DFT results

Q: What does r2SCAN give for the barium lutetium oxide Ba2Lu2O5 [P4/mmm]?
A: The B0 is 105 GPa.

Task: estimate the r2SCAN result for intermetallic Ti6FeCo [I4/mmm].
Answer: B0 123 GPa

Task: estimate the PET-OMAD-S (machine-learned potential) result for Ta4Ti2C3 [P3m1].
Answer: B0 196 GPa

Q: What does r2SCAN give for intermetallic SrNi2Pt [R-3m]?
A: The B0 is 92 GPa.

Task: estimate the PBEsol result for the cobalt nickel boride Co3NiB4 [Pm].
Answer: B0 317 GPa

Task: estimate the r2SCAN result for the holmium rhodium antimonide HoRh6Sb4 [P-6m2].
Answer: B0 169 GPa

Q: What does PBEsol give for intermetallic AgSn2Bi [P2_1/m]?
A: The B0 is 63 GPa.

Q: What does r2SCAN+rVV10 give for BaAu2Bi4 [P42/mnm]?
A: The B0 is 59 GPa.

Q: What does r2SCAN give for the lanthanum palladium aluminum silicide LaPd2Al4Si [P4/nmm]?
A: The B0 is 110 GPa.

Task: estimate the r2SCAN result for Na2Zn2GeSn [P-6m2].
Answer: B0 33 GPa

Task: estimate the r2SCAN+U result for Cr3WP6O24 [P1].
Answer: B0 62 GPa

Q: What does r2SCAN give for the strontium mercury fluoride SrHg2F8 [I422]?
A: The B0 is 32 GPa.

Task: estimate the r2SCAN result for Mo2La2Si2C [C2/m].
Answer: B0 113 GPa

Task: estimate the r2SCAN result for CuLaOSe [P4/nmm].
Answer: B0 83 GPa

Task: estimate the r2SCAN result for the strontium platinum germanide SrPt4Ge2 [P4_2/mnm].
Answer: B0 159 GPa

Task: estimate the MACE-MPA-0 (machine-learned potential) result for Ta5NbTe6 [P-62m] (remark: doubtful: it relaxed to a cell whose proportions differ from the given one's by over 8%).
Answer: B0 166 GPa

Task: estimate the r2SCAN result for τ1-Al3Fe3Si2.
Answer: B0 149 GPa

Q: What does r2SCAN give for intermetallic Ta3Ru4Zn [P4/mmm]?
A: The B0 is 260 GPa.

Task: estimate the r2SCAN result for Li3Y2AlN4 [P-3m1].
Answer: B0 132 GPa

Task: estimate the r2SCAN+rVV10 result for Mn6SiPo4 [I4/mmm].
Answer: B0 24 GPa

Task: estimate the r2SCAN result for intermetallic PdAu2Al2 [Cmc2_1].
Answer: B0 136 GPa

Task: estimate the r2SCAN result for the scandium copper oxide Sc3CuO [Pm-3m].
Answer: B0 111 GPa

Q: What does PET-MAD-S 1.6 (machine-learned potential) give for Ag2BiInS4 [Pmn21]?
A: The B0 is 39 GPa.

Task: estimate the r2SCAN result for Ta5Co4P4 [I4/m].
Answer: B0 248 GPa

Q: What does PBEsol give for LiGeP [P3m1]?
A: The B0 is 42 GPa.

Task: estimate the r2SCAN result for intermetallic Mg3Au4Zn2 [C2/m].
Answer: B0 90 GPa

Q: What does r2SCAN give for cubic CdSe [F-43m]?
A: The B0 is 52 GPa.
As measured, CdSe (P63mc) has a bulk modulus of 53 GPa.

Task: estimate the r2SCAN result for LiEuIrH6 [F-43m].
Answer: B0 43 GPa

Task: estimate the r2SCAN result for BaLa6Hf14N21 [P-3].
Answer: B0 197 GPa

Task: estimate the r2SCAN result for intermetallic ScCrRh4Ga2 [P4/mmm].
Answer: B0 193 GPa

Task: estimate the r2SCAN result for intermetallic YZrCu2Ga2 [P-6m2].
Answer: B0 104 GPa

Q: What does r2SCAN give for the titanium gallium nitride Ti8Ga4N [P4/mmm]?
A: The B0 is 142 GPa.